Computed values

Na2Nb4O11 (Cmm2); DFT (LDA); crystallographic density Dx 4.59 g/cm³ [experiment: Na2Nb4O11 (C2/c): density 4.82 g/cm³ (X-ray density)]
MnFeGeO4 (Cmc21); r2SCAN+U; crystallographic density Dx 5.16 g/cm³; energy relative to competing phases 23 meV/atom
silica (I-4m2); DFT-PBE; crystallographic density Dx 1.56 g/cm³; energy relative to competing phases 26 meV/atom; E_coh per atom 6.36 eV per atom [experiment: SiO2 (amorphous, fused quartz glass): density 2.2 g/cm³ (293 K); SiO2 (phase not stated): cohesive energy 424 kcal/mol]
Gd(OH)3 (P21); r2SCAN+rVV10; crystallographic density Dx 5.74 g/cm³; energy relative to competing phases 33 meV/atom; E_coh per atom 4.91 eV per atom [experiment: Gd(OH)3 (P63/m): density 5.56 g/cm³]
CsLi2TlCl4 (I422); DFT (r2SCAN); crystallographic density Dx 3.87 g/cm³; energy relative to competing phases 72 meV/atom; E_coh per atom 3.22 eV per atom
CsHgCl3 (Pmm2); r2SCAN+rVV10; crystallographic density Dx 4.86 g/cm³; E_coh per atom 2.58 eV per atom
antimony triiodide (Cc); r2SCAN+rVV10; crystallographic density Dx 4.94 g/cm³; energy relative to competing phases 41 meV/atom; E_coh per atom 2.11 eV per atom [experiment: SbI3 (R-3): cohesive energy 1.73 eV per atom (heats of formation); SbI3 (hexagonal, R-3): density 4.917 g/cm³ (290 K)]
NiCoO2 (R-3m); r2SCAN+U; crystallographic density Dx 6.61 g/cm³; energy relative to competing phases 2 meV/atom
rock-salt lutetium monosulfide; DFT-PBE; crystallographic density Dx 8.81 g/cm³; E_coh per atom 5.43 eV per atom; density of states at the Fermi energy 0.43 per eV per atom
LuBi2ScO6 (R3); r2SCAN+D4; crystallographic density Dx 8.51 g/cm³; energy relative to competing phases 40 meV/atom
ScAlN2 (R-3m); DFT (r2SCAN); crystallographic density Dx 4.23 g/cm³; energy relative to competing phases 182 meV/atom; E_coh per atom 6.02 eV per atom
LiSr4HgTlF (P4/nmm), no spin; DFT (r2SCAN); crystallographic density Dx 5.01 g/cm³; E_coh per atom 2.59 eV per atom; density of states at the Fermi energy 0.65 per eV per atom
copper chromium disulfide (R3m); DFT (r2SCAN); crystallographic density Dx 4.57 g/cm³; energy relative to competing phases 10 meV/atom; E_coh per atom 4.09 eV per atom
Li2PdI6 (P-31m); r2SCAN+rVV10; crystallographic density Dx 5.03 g/cm³; energy relative to competing phases 19 meV/atom; E_coh per atom 2.50 eV per atom
Ag3PO4 (P-4b2); DFT (r2SCAN); crystallographic density Dx 6.33 g/cm³; E_coh per atom 4.13 eV per atom [experiment: Ag3PO4 (P-43n): density 6.37 g/cm³]
PdBrCl (P21/c); r2SCAN+rVV10; crystallographic density Dx 5.03 g/cm³; energy relative to competing phases 7 meV/atom; E_coh per atom 2.96 eV per atom